Computed values

SbI2Cl (P1) | a photovoltaic cell's simulation (drift-diffusion, with HSE06's gap and AMSET on r2SCAN's bands) | cell efficiency under the laser at 405 nm: 61.2 % | fill factor under the laser at 405 nm: 88 % | short-circuit current per watt under the laser at 405 nm: 326 mA/W | open-circuit voltage under the laser at 405 nm: 2.12 V